First-principles data

| Crystal | Space group | Case | Theory | Remark | Result | measured |
|---|---|---|---|---|---|---|
| thallium cadmium tin telluride (Tl2CdSnTe4) | I-42m | - | r²SCAN+rVV10 and r²SCAN | signs depend on the cell's orientation | e14 coefficient 0.17 C m⁻²; e36 coefficient 0.22 C m⁻² | - |
| intermetallic Ba2AuBi5 | I4mm | - | r²SCAN+rVV10 | - | interband ε2 at 0.5 eV 90; interband ε2 at 0.75 eV 61; interband ε2 at 1 eV 43; interband ε2 at 1.25 eV 27; interband ε2 at 1.5 eV 20; interband ε2 at 2 eV 13 | - |
| Sr-åkermanite (MgSr2Si2O7) | P-421m | at 300 K | DFT-r2SCAN | - | a-axis phonon thermal conductivity κph 3.2 W m-1 K-1; lattice thermal conductivity κl in the b direction 3.2 W m-1 K-1; κ_lat (c axis) 2.3 W m-1 K-1 | - |
| intermetallic AgCu5 | Cmmm | - | DFT-HSE06 | - | lowest ω_opt(Γ) (< 0 if imaginary) 108.2 cm⁻¹ | - |
| Si(111)/ErSi interface, with Zn segregated at the interface | - | - | r²SCAN with HSE06 band edges | this method failed its lab check; 4f levels left out | electron injection barrier 0.44 eV; hole injection barrier 0.68 eV | - |
| calcium iridium copper silicide (CaIrCuSi2) | I-4m2 | - | DFT-r2SCAN | - | position of the reflectivity dip 440 nm; reflectivity at the dip 31 % | - |
| Ruddlesden-Popper Ba2ZrS4(110)/tetragonal CuGaSe2(101) stack | - | - | r²SCAN+rVV10 with HSE06 band edges | - | VBO (Ba2ZrS4 − CuGaSe2) -0.813 eV; CBO (Ba2ZrS4 − CuGaSe2) -0.815 eV | - |
| titanium nickel aluminum antimonide (Ti2Ni2AlSb) | I-42d | - | HSE06+SOC | - | undoped a-axis Seebeck coefficient at 600 K -367 uV/K; undoped a-axis Seebeck coefficient at 900 K -293 uV/K; undoped c-axis Seebeck coefficient at 600 K -400 uV/K; undoped c-axis Seebeck coefficient at 900 K -314 uV/K | - |
| yttrium hafnium nitride (Y2HfN3) | C2/m | - | r²SCAN, from the optical spectrum | - | Drude plasma frequency 5.22 eV | - |
| barium titanium selenide (BaTi4Se8) | R-3m | - | DFT-r2SCAN | - | magnetic ordering temperature in the mean-field approximation 266 K; ΘCW 265 K | - |
| Zr3O3N2 | Cm | at 300 K | DFT-r2SCAN | - | median phonon mean free path for heat conduction 76 nm; median speed of heat-carrying phonons 3.5 km/s; median τph (heat carriers) 18 ps | - |
| SrPdAgSi2 | I-4m2 | - | DFT-r2SCAN | - | Pd 4d electron count per atom (filled states) 9.4; occupied Pd 4d band center relative to the Fermi level -3.30 eV; Ag 4d electron count per atom (filled states) 9.7; occupied Ag 4d band center relative to the Fermi level -5.54 eV; Si 3p electron count per atom (filled states) 3.3; occupied Si 3p band center relative to the Fermi level -2.94 eV | - |
| CaCu2Zn2 | I4/mmm | - | DFT-r2SCAN | metallic, and in good metals electrons carry most of the heat | electronic contribution to the thermal conductivity at room temperature (Wiedemann–Franz law) 69 W m-1 K-1; B/G 3.40; longitudinal speed of sound 4.23 km/s; transverse sound velocity 1.95 km/s; average speed of sound 2.19 km/s; Debye temperature θD 253 K; lower limit of lattice thermal conductivity 0.68 W m-1 K-1 | - |
| intermetallic RhPd3Pt4 | I4/mmm | - | DFT-r2SCAN | - | interband ε2 at 3 eV 12; interband ε2 at 5 eV 4.3 | - |
| InKC2O6 | R-3 | +1.6% biaxial strain in the (0001) plane | PET-MAD-S 1.6 (machine-learned potential) | - | volume per atom 13.3 Å^3/atom | - |
| lead zirconium oxide (PbZrO3) | P21/m | -1.2% uniaxial strain along [010] | DFT-HSE06 | - | unit-cell parameter a 5.617 Å; lattice constant b 3.438 Å; unit-cell parameter c 7.223 Å; calculated density 8.303 g/cm³; mean NN distance 2.122 Å; minimum first-shell coordination distance d_min of Pb 2.231 Å | unstrained PbZrO3 (Pbam): density 8.3 g/cm³ |